Calculated properties

We ran r²SCAN on ZrRuRh₂B (P4/mmm) and found that its energy above hull (E_hull) is 60 meV per atom, its cohesive energy per atom is 6.50 eV/atom, its total density of states (TDOS) at EF is 0.63 per eV per atom, its band-structure Sommerfeld coefficient γ_band is 7.40 mJ/(mol K²) and its theoretical density is 9.81 g/cm³.

When MgZn2Ga5 (Immm) is calculated with r²SCAN, the energy above hull (E_hull) is 118 meV per atom, the cohesive energy per atom is 2.30 eV/atom, the total density of states (TDOS) at EF is 0.29 per eV per atom, the band-structure Sommerfeld coefficient γ_band is 5.52 mJ/(mol K²) and the theoretical density is 5.85 g/cm³.